Simulation summary

PBEsol run on rutile germanium dioxide, relaxed from the Pnnm structure finished: θD from the mean sound velocity = 723.9 K; vs experimental value: Debye temperature = 870 K (tetragonal)
PBEsol run on Al3N2P (Imm2) finished: θD from the mean sound velocity = 726.8 K
r2SCAN run on CuIrPtRu (P3m1) finished: θD from the mean sound velocity = 346.1 K
PBEsol run on alpha-scandium, pressurized to 2 GPa finished: θD from the mean sound velocity = 389.8 K; vs experimental value: Sc (P63/mmc) at ambient pressure: Debye temperature = 360 K (calorimetric, low-temperature limit)